Simulation summary

tetragonal ZrPd6In intermetallic (P4/mmm) / PET-OMat-S (machine-learned potential) / K_0 151 GPa
monoclinic Ba3RhAu intermetallic (P21/m) / r²SCAN / K_0 18 GPa
tetragonal Ba2SrPd2 intermetallic (P4/mbm) / r²SCAN / K_0 30 GPa
cubic zinc hexafluorogermanate (ZnGeF6) (Fm-3m) / r²SCAN / K_0 100 GPa
cubic triiron silicide (Fe3Si) (Pm-3m) / r²SCAN / K_0 168 GPa
tetragonal CuAg intermetallic (P4/mmm) / r²SCAN / K_0 127 GPa
tetragonal Bi2OSe2 (P4/nmm) / r2SCAN+rVV10 / K_0 65 GPa
Sr2SnF8 (C2/m) / r²SCAN / K_0 60 GPa